Simulation summary

compound & space group & method & result \\
\hline
Ir5Hf2Si3 & Cmc21, orthorhombic & r²SCAN & Bader partial charge averaged over Hf sites 1.85 e; Bader partial charge averaged over Ir sites -1.38 e; Bader partial charge averaged over Si sites 1.06 e \\
YPt3Ga2 & P63/mmc & r²SCAN & Bader partial charge averaged over Y sites 1.86 e; Bader partial charge averaged over Pt sites -1.06 e; Bader partial charge averaged over Ga sites 0.66 e \\
AlAg3Te4 & I-42m, tetragonal & r2SCAN+rVV10 & Bader partial charge averaged over Ag sites 0.14 e; Bader partial charge averaged over Al sites 1.97 e; Bader partial charge averaged over Te sites -0.59 e \\
CaP & P-62m & r²SCAN & Bader partial charge averaged over Ca sites 1.42 e; Bader partial charge averaged over P sites -1.42 e \\
Rh3MnLa2Sb4 & P-4m2, tetragonal & r²SCAN & Bader partial charge averaged over La sites 1.57 e; Bader partial charge averaged over Mn sites 0.57 e; Bader partial charge averaged over Rh sites -0.91 e; Bader partial charge averaged over Sb sites -0.25 e \\
VCr2B6 & P6/mmm & r²SCAN & Bader partial charge averaged over V sites 1.33 e; Bader partial charge averaged over Cr sites 1.13 e; Bader partial charge averaged over B sites -0.60 e \\
W2Co21B6 & Fm-3m & r²SCAN & Bader partial charge averaged over W sites 0.83 e; Bader partial charge averaged over Co sites 0.05 e; Bader partial charge averaged over B sites -0.45 e \\
Zn2Ni5B2 & Cmce, orthorhombic & r²SCAN & Bader partial charge averaged over Ni sites 0.01 e; Bader partial charge averaged over Zn sites 0.19 e; Bader partial charge averaged over B sites -0.23 e \\
TlLaC2O6 & C2/c, monoclinic & r²SCAN & Bader partial charge averaged over Tl sites 0.85 e; Bader partial charge averaged over La sites 2.31 e; Bader partial charge averaged over C sites 2.36 e; Bader partial charge averaged over O sites -1.31 e \\
HgCs2GeTe4 & I-42m, tetragonal & r2SCAN+rVV10 & Bader partial charge averaged over Cs sites 0.75 e; Bader partial charge averaged over Hg sites 0.19 e; Bader partial charge averaged over Ge sites 0.48 e; Bader partial charge averaged over Te sites -0.54 e \\
TiRuGa & I4mm & r²SCAN & Bader partial charge averaged over Ti sites 1.33 e; Bader partial charge averaged over Ru sites -1.10 e; Bader partial charge averaged over Ga sites -0.22 e \\
CaMn4Sn6 & I-42m & r²SCAN & Bader partial charge averaged over Ca sites 1.40 e; Bader partial charge averaged over Mn sites 0.19 e; Bader partial charge averaged over Sn sites -0.36 e \\